Crystal & Symmetry & System & Theory & Remark & Result \\
\hline
orthorhombic Pb$_3$O$_2$(TeO$_3$) & Cmc2$_1$ & - & r2SCAN+rVV10 shifted to the HSE06 gap & - & refractive index at 589 nm (along a) 2.40; refractive index at 589 nm (along b) 2.37; refractive index at 589 nm (along c) 2.34 \\
rhombohedral Ba$_3$LaYS$_6$ & R$\bar{3}$c & - & r2SCAN+rVV10 & - & rms displacement along one axis at 298 K (Ba) 0.099 Å; rms displacement along one axis at 298 K (La) 0.089 Å; rms displacement along one axis at 298 K (Y) 0.084 Å; rms displacement along one axis at 298 K (S) 0.102 Å \\
Mg2CuInS4 & I-42m & - & r2SCAN & - & lattice constant a 5.610 Å; lattice constant c 11.15 Å \\
tetragonal AgAlSnTe$_4$ & I$\bar{4}$ & - & r2SCAN+rVV10 & - & electron mass (in the ab plane) 0.48 m_e; electron mass (along c) 0.30 m_e \\
orthorhombic Ta$_2$NbAsP$_2$ & Amm2 & -1% uniaxial strain along [001] & HSE06 & - & lowest optical phonon at the zone centre (negative if imaginary) 139.8 cm⁻¹ \\
bixbyite indium oxide & - & diffusion of interstitial gold, q = +1 & CCSD(T) embedded in RPA+ & this method missed its lab check & migration barrier (in all three dimensions) 0.95 eV \\
rhombohedral HgW$_2$S$_4$ & R32 & - & r2SCAN+rVV10 & - & barrier to sliding 0.15 meV/Å²; barrier to sliding, at the harder gap if there are two 0.15 meV/Å² \\
TlSbO4 & P21/c & temperature: 300 & HSE06 & - & lattice thermal conductivity along c at 300 K by the Boltzmann equation in HSE06 8.89 W/(m K) \\
triclinic C$_{22}$H$_{27}$CoO$_6$Ti & P1 & - & r2SCAN+rVV10 & - & field gradient Vzz (Ti) -5.61 ×10²¹ V/m²; field gradient's asymmetry (Ti) 0.17; quadrupole coupling size (Ti) 33.5 MHz; highest NQR line (Ti) 7.16 MHz; field gradient Vzz (Co) 0.67 ×10²¹ V/m²; field gradient's asymmetry (Co) 0.18 \\
monoclinic Na$_4$Co$_3$PaO$_8$ & C2/m & - & r2SCAN+U shifted to the HSE06 gap & - & refractive index at 589 nm (at 18° from c) 1.90; refractive index at 589 nm (along b) 2.06; refractive index at 589 nm (at 16° from a) 2.45 \\
monoclinic Mn$_2$Rh$_3$Pt$_4$ & C2/m & - & r2SCAN & - & net magnetic moment 0.00 μB per atom \\
β-MgMoO4 & C2/m & - & r2SCAN & - & net magnetic moment 0.00 μB per atom \\
monoclinic Cs$_2$PdH$_4$F$_{10}$ & P2$_1$/c & - & r2SCAN & - & mean Bader charge (Cs) 0.96 e; mean Bader charge (Pd) 1.90 e; mean Bader charge (H) 0.75 e; mean Bader charge (F) -0.68 e \\
orthorhombic Nb$_3$Ru$_6$Mn$_2$Fe & Immm & - & PBEsol & - & spin polarisation near the Fermi level 28.01 %; shear modulus (Hill average) 99.56 GPa; Young's modulus (Hill average) 262.8 GPa; highest zone-centre vibration of the computed cell 255.0 cm⁻¹; largest spin moment on one atom 3.428 μB; energy of mixing from NbRu2Fe and NbRu2Mn in the Fm-3m structure 0.573 meV/atom \\
BaNd2NiO5 & Immm & - & r2SCAN & - & mean field temperature without 4f moments 253 K; Curie Weiss temperature without 4f moments -238 K; magnon bandwidth 71 meV; fastest magnon speed 41 km/s \\
tetragonal Ti$_5$TaIn$_2$ & I4/mmm & - & r2SCAN & - & log moment slope with log volume 3.51; hydrostatic bulk modulus 114 GPa \\